First-principles data

With HSE, we obtain for HfAu4Zn (space group C2/m) an energy of formation of -0.40 eV/atom.

With r2SCAN+rVV10, we obtain for MgMnTa2Se6 (space group P1) an energy of formation of -1.00 eV/atom.

With r²SCAN, we obtain for Nb8RhSi2Sb4 (space group I-42m) a resistivity times mean free path along worst axis of 22.3 ×10⁻¹⁶ Ω m².

With r²SCAN, we obtain for ZnBeS2 (space group I-42d) an electron Frohlich coupling of 0.706, an electron polaron binding of 38 meV, an electron polaron mass of 0.45 m_e, a hole Frohlich coupling of 1.03, a hole polaron binding of 56 meV and a mean longitudinal polar phonon of 53 meV.

Calculations on MnPtAl (space group P6_3/mmc) with r²SCAN yield a unscreened plasma energy of free electrons of 6.47 eV, a least unscreened plasma energy over polarisations of 6.29 eV, a lowest plasmon of 17.71 eV, a plasmonic quality −ε1/ε2 at 633 nm of 0.25, a sunlight absorbed by an opaque piece of 37 % and a daylight through a 10 nm film of 30 %.

With r²SCAN, we obtain for MgAg2Zn3 (space group Fmmm) a width of hyperbolic range of 0.00 eV and a mean interband ε2 from 800 to 2500 nm of 34.

With HSE, we obtain for CaMn2O4 (space group I4_1/a) a calculated band gap of 3.47 eV.

With r²SCAN, we obtain for BaMg2Ir (space group Cmcm) a mean Bader charge (Ba) of 1.07 e, a mean Bader charge (Mg) of 1.18 e and a mean Bader charge (Ir) of -3.44 e.

Calculations on GeSi2C2Sn (space group P3m1) with r2SCAN+D3(BJ) yield a calculated band gap of 0.00 eV.

Calculations on In14Ga13As2P27 (space group R3) with r2SCANh yield a net moment of 0.00 μB/atom.

With r²SCAN, we obtain for Sc8Ge3PS4 (space group R-3m) a mean interband ε2 from 800 to 2500 nm of 11.

Calculations on CaGa6Te10 (space group C2) with r2SCAN+SOC yield a valence spin splitting of 0.00 meV, a valence spin splitting coefficient α of 0.24 eV Å and a conduction spin splitting of 74 meV.

Calculations on P-4m2 AlGaAs2(100) [zincblende (110)] on Pbam Pb3O4(100) with r2SCAN+rVV10 with HSE06 band edges yield a valence offset (film less substrate) of 0.659 eV and a conduction offset (film less substrate) of 0.667 eV.

Calculations on VMo2S4 (space group C2/c) with r²SCAN yield an electron mass (at 16° from the normal to the bc plane) of 2.0 m_e, an electron mass (along b) of 2.6 m_e and an electron mass (at 16° from c) of 5.5 m_e.

With r²SCAN, we obtain for Hf4Cu2AsP (space group Pm) a reflectance (450 nm) of 42 %, a reflectance (550 nm) of 40 %, a reflectance (633 nm) of 43 % and a reflectance (650 nm) of 43 %.

Calculations on corundum-type In2S3 (at 300 K) with r²SCAN yield a cubic forces at classical thermal displacements percent of harmonic of 18, a four phonon percent of heat carrying phonons scattering of 7 and a tunnelling percent of conductivity of 6.